Nb2SSeTe2 (P3m1, no. 156), biaxially strained by +0.5% in the (0001) plane | rVV10 | density of states within about 0.4 eV of the Fermi level: 0.783 states/eV per atom | energy relative to the unstrained cell: 0.598 meV/atom | mean in-plane stress, positive in tension: 0.720 GPa
non-crystalline yttrium hafnium zirconium oxide (Y0.37Hf0.33Zr0.3O1.815) | r2SCAN+rVV10 (remark: a learned potential made the glass) | Cahill-Pohl minimum thermal conductivity at 300 K: 0.96 W/(m K) | Cahill-Pohl minimum thermal conductivity at high temperature: 1.1 W/(m K) | longitudinal speed of sound: 5.38 km/s | transverse speed of sound: 2.75 km/s
CsSrCl3 (P4/mbm), Se substituting for Cl (2-fold site), 1 in 18 | r2SCAN+rVV10 | substitution energy: 3.38 eV
LaGa3(BO3)4 (R32), at 300 K | r2SCAN | lattice thermal conductivity (a): 5.3 W/(m K) | lattice thermal conductivity (b): 5.3 W/(m K) | lattice thermal conductivity (c): 5.6 W/(m K)
Li2Ca2Ta3O10 (I4/mmm, no. 139) | r2SCAN | unscreened plasma energy of free electrons: 2.54 eV | least unscreened plasma energy over polarisations: 0.18 eV | lowest plasmon: 1.70 eV | width of clear window above plasmon: 3.17 eV | sunlight absorbed by an opaque piece: 70 % | daylight through a 10 nm film: 97 %
YPd7Ge2 (I4/mmm, no. 139) | r2SCAN (remark: metallic, and in good metals electrons carry most of the heat) | bulk over shear modulus: 3.14 | longitudinal sound speed: 4.65 km/s | transverse sound speed: 2.20 km/s | mean sound speed: 2.47 km/s | Debye temperature: 288 K | minimum lattice thermal conductivity: 0.77 W/(m K)
MnNi8Zn3N3 (Pmmm, no. 47), neutral vacant nitrogen site | r2SCAN | change of the net moment by a vacancy: 1.22 μB
Ti2TaW2Mo4 (C2/m) | r2SCAN | nearest neighbours (W–W): 2.64 Å | nearest neighbours (Mo–Mo): 2.67 Å | nearest neighbours (Ti–Mo): 2.73 Å | nearest neighbours (Ta–Mo): 2.75 Å
MgBeZn2S4 (P3m1, no. 156) | LC-ωPBE (remark: without LO-TO splitting) | highest zone-center phonon frequency: 621 cm-1
Na3Cr2P3S12 (P2_1/c, no. 14) | HSE06 | theoretical band gap: 2.93 eV
ordered PtGe0.75Si0.25 (Pm, no. 6) | r2SCAN | field gradient Vzz (Si): -3.20 ×10²¹ V/m² | field gradient's asymmetry (Si): 0.96
(O2)2Al4(F2)F14 (Pm, no. 6) | r2SCAN+rVV10 (remark: the magnetic order is undecided) | largest atomic moment: 0.32 μB | magnetisation: 0.08 T | lead of parallel spins over the best other order: 0.0 meV per magnetic atom
KCu2FeCl6 (P-1, no. 2) | r2SCAN+U+rVV10 | formation energy: -1.14 eV/atom
Ca5Sn2As6 (Pbam, no. 55), calcium-site lithium, at (0.12, 0.24, 0), Wyckoff 4g, synthesis conditions most conducive to this defect | r2SCAN+rVV10 with HSE06 band edges | formation energy with Fermi level in mid gap: 0.23 eV
CuP10 (P-1, no. 2), conduction electrons | r2SCAN with spin–orbit coupling (remark: The undoped crystal's own electrons and holes change the coefficient by 10 μV/K or more up to 10¹⁸ per cm³ at 900 K, and the second set's often at heavier doping and lower temperature too. Those values hang on the gap, and on giving electrons and holes the same relaxation time. r2SCAN usually makes a gap too narrow. HSE06 gives these bands a gap of 1.67 eV) | Seebeck coefficient at 300 K (doping 1e+18 per cm³): -547 μV/K | Seebeck coefficient at 300 K (doping 1e+19 per cm³): -350 μV/K | Seebeck coefficient at 300 K (doping 1e+20 per cm³): -163 μV/K | Seebeck coefficient at 300 K (doping 1e+21 per cm³): -35 μV/K
Sr3Cu2O6 (I4/mmm, no. 139) | r2SCAN | bulk modulus: 118 GPa
La6CrGe2S14 (P1, no. 1), absolute temperature 600 K | r2SCAN | frequency below which heat is carried in 100 nm grains (50%): 36 cm-1 | frequency below which heat is carried in 100 nm grains (90%): 83 cm-1
ZnWO4 (zinc tungstate) (I4_1/a, no. 88) | PET-OMat-S (machine-learned potential) | lowest optical phonon at the zone centre (negative if imaginary): -100.2 cm⁻¹
SrNiCuGe (R3m) | r2SCAN | states at the Fermi level: 0.46 per eV per atom
KAcHfO4 (I4mm, no. 107) | r2SCAN shifted to the HSE06 gap | refractive index at 589 nm (across c): 1.96 | refractive index at 589 nm (along c): 1.97
Ag3Ni2RhO6 (C2/m, no. 12) | r2SCAN+U | formation energy: -0.72 eV/atom
amorphous Al0.8Si0.2O1.6 on monolayer WSe2 | dielectric-dependent PBE0 (remark: a learned potential made the glass; this method failed its lab check) | theoretical insulator gap: 7.532 eV
Ta3RhAl2C (Fd-3m, no. 227) | r2SCAN | colour CIELAB (L*): 77 | colour CIELAB (a*): 4 | colour CIELAB (b*): -1 | colour CIELAB (C*): 4
CuAl2-type iron digermanide | r2SCAN | largest spin moment within a sphere: 2.08 μB; vs measured: ordered moment 1 μB (for Fe, 4.2 K, approximate)